Computed values

According to SOGGA, LaRa2SbO6 in R-3 has a cell volume (hexagonal axes) of 488.7 Å³ and a number of formula units Z of 3.
At the MACE-MPA-0+D3(BJ) (machine-learned potential) level, Janus SnSSe in P3m1 shows a unit-cell volume of 71.98 Å³, a number of atoms in the cell of 3 and a volume per atom of 23.99 Å³.
According to r²SCAN, In2NSb in P-4m2 has a conventional cell volume of 96.05 Å³, a number of formula units Z of 1 and a volume per atom of 24.01 Å³.
According to PET-MAD-S 1.6+D3(BJ) (machine-learned potential), SiSn in P6_3mc has a unit cell volume (4 atoms) of 108.1 Å³.
At the HSE level, W7BaO9 in P4/mmm shows a cell volume (Z = 1) of 202.5 Å³.
According to LDA, Cu3Au-type Nb3Si has a unit cell volume (4 atoms) of 65.08 Å³ and a volume per atom of 16.27 Å³.
At the PBE+D3(BJ) level, K2FCl in Pma2 shows a cell volume V (8 atoms) of 213.8 Å³ and a volume per atom of 26.73 Å³.
According to r²SCAN, TaTiN3 in Pnma has a volume of the conventional unit cell (20 atoms) of 213.8 Å³.
At the r²SCAN level, Mg4Au3Zn in P4/mmm shows a cell volume V (8 atoms) of 139.4 Å³ and a volume per atom of 17.43 Å³.
According to LDA, cubic TlI has a cell volume V of 68.69 Å³, a number of formula units Z of 1 and a volume per atom of 34.35 Å³.
At the GGA-PBEsol level, Nb3W4 in R-3m shows a unit cell volume (hexagonal axes, Z = 3) of 343.9 Å³ and a volume per atom of 16.38 Å³.
At the r²SCAN level, ZrGe in Cmcm shows a unit-cell volume (8 atoms) of 150.2 Å³.
According to MACE-MPA-0+D3(BJ) (machine-learned potential), NbAg3SeTe3 in R3m has a cell volume V (hexagonal axes, Z = 3) of 730.6 Å³.
At the LAK level, L12 PdCu3 in Pm-3m shows a unit-cell volume (Z = 1) of 53.41 Å³.
According to GGA-PBEsol, Ge7Si in P3m1 has a unit cell volume of 178.8 Å³, a number of formula units Z of 1 and a volume per atom of 22.36 Å³.
According to HSEsol, AgPdI3O9 in P-1 has a cell volume V of 431.8 Å³, a number of atoms in the cell of 28 and a volume per atom of 15.42 Å³.
At the r²SCAN level, TbKO2 in R-3m shows a cell volume V (hexagonal axes, Z = 3) of 194.8 Å³ and a volume per atom of 16.23 Å³.
At the r²SCAN level, Mn3Ir4Ge in P-6m2 shows a cell volume V (8 atoms) of 112.4 Å³ and a volume per atom of 14.05 Å³.
According to PBE+U, Ni7BiO12 in Cm has a cell volume of 394.4 Å³ and a number of atoms in the cell of 40.
According to GFN1-xTB (tight binding), B5AlN6 in R3 has a conventional cell volume (hexagonal axes, Z = 3) of 243.5 Å³.
According to r²SCAN, Ir2ScB2 in Fddd has a unit cell volume (40 atoms) of 551.6 Å³.
According to r2SCAN+D4, SeI3Cl in I-43m has a volume of the unit cell (40 atoms) of 1448 Å³.
According to r²SCAN, Nb3TaS8 in Cmmm has a unit cell volume (24 atoms) of 488.6 Å³.
At the r2SCAN+rVV10 level, MoKLiSe4 in I-4 shows a unit cell volume of 507.5 Å³ and a number of atoms in the cell of 14.